Ti2VCN2 [I4mm] by r²SCAN -> volume of the unit cell 112.5 Å³, number of formula units Z 2
Sr2CuO3 [Immm] by r²SCAN+rVV10 -> unit cell volume 171.6 Å³, number of formula units Z 2, volume per atom 14.30 Å³
Al$_3$P$_2$As [Cc, #9] by PBE -> conventional cell volume 522.3 Å³, number of atoms in the cell 24
Y6SnSiC2 [Fm-3m] by PBEsol -> unit cell volume 880.6 Å³, number of atoms in the cell 40, volume per atom 22.01 Å³
rock-salt TiN [Fm-3m] by r²SCAN -> unit-cell volume 76.22 Å³, number of formula units Z 4
WTe$_3$ [Cmcm, #63] by r²SCAN+rVV10 -> conventional cell volume (Z = 4) 411.9 Å³
Ta$_2$GeSeTe [P3m1, #156] by vdW-DF-cx -> cell volume (Z = 1) 111.6 Å³, volume per atom 22.31 Å³
SrNi$_4$O$_8$ [R$\bar{3}$m, #166] by r²SCANh -> unit cell volume (hexagonal axes, Z = 3) 491.8 Å³
Sr(SCN)$_2$ [C2/c, #15] by r²SCAN -> volume of the unit cell (28 atoms) 537.9 Å³
MoOS [P4/nmm, #129] by r²SCAN+rVV10 -> volume of the unit cell 83.22 Å³, number of formula units Z 2
FeTeSe [Pmn2$_1$, #31] by PBE -> unit cell volume 113.8 Å³, number of atoms in the cell 6
Ba$_3$PtO$_4$ [I4/mmm, #139] by AM05 -> unit cell volume 285.1 Å³, number of formula units Z 2
NdTl [Pm-3m] by r²SCAN -> unit cell volume (2 atoms) 58.68 Å³
RbKO$_2$ [C2/c, #15] by MACE-MPA-0 (machine-learned potential) -> volume of the unit cell 349.4 Å³, number of formula units Z 4
HgS [P6$_3$mc, #186] by PBEsol -> unit cell volume (Z = 4) 204.3 Å³
InGa$_2$AlAs$_4$ [Cm, #8] by MACE-MPA-0 (machine-learned potential) -> conventional cell volume (16 atoms) 402.5 Å³
PbZnTe$_2$ [P3m1, #156] by r²SCAN+rVV10 -> cell volume V (8 atoms) 274.8 Å³
HfNbCS [P-3m1] by MACE-MPA-0 (machine-learned potential) -> conventional cell volume (Z = 4) 229.1 Å³
C11b Cr$_2$Al [I4/mmm, #139] by PBEsol -> unit-cell volume 73.23 Å³, number of formula units Z 2, volume per atom 12.20 Å³
TlGaTe2 [I4/mcm] by HSE06+D3 -> volume of the conventional unit cell (Z = 4) 460.5 Å³
P [Pm$\bar{3}$m, #221] by PBE -> conventional cell volume (1 atom) 14.64 Å³
MgTe [P6$_3$mc, #186] by SevenNet-l3i5 (machine-learned potential) -> unit cell volume (8 atoms) 276.6 Å³
LiCdC$_{12}$ [P6/mmm, #191] by PBE (remark: doubtful) -> conventional cell volume 196.1 Å³, number of atoms in the cell 14
Li2FeCoO4 [Imm2] by PBEsol -> unit cell volume 260.9 Å³, number of atoms in the cell 32
GdZn$_2$SiGe [P4/mmm, #123] by PBEsol -> volume of the conventional unit cell (Z = 2) 176.9 Å³
Pt$_2$Ni$_3$Sn$_4$ [P3m1, #156] by LDA -> unit cell volume (9 atoms) 151.5 Å³
YCo$_2$GeAs [Fmm2, #42] by r²SCAN+rVV10 -> unit cell volume 310.9 Å³, number of atoms in the cell 20
Ta$_2$VN$_3$ [R32, #155] by LDA -> cell volume V (hexagonal axes, Z = 3) 175.6 Å³, volume per atom 9.758 Å³
Ga$_2$AlN$_3$ [I$\bar{4}$m2, #119] by LDA -> cell volume 130.4 Å³, number of atoms in the cell 12, volume per atom 10.86 Å³
CuGePO [R3m, #160] by SevenNet-0 (machine-learned potential) -> conventional cell volume (hexagonal axes, 12 atoms) 185.5 Å³
YbMg [Pm-3m] by r²SCAN -> unit cell volume 57.38 Å³, number of formula units Z 1, volume per atom 28.69 Å³
YAuAl [Pnma, #62] by PBEsol -> volume of the conventional unit cell (Z = 4) 242.9 Å³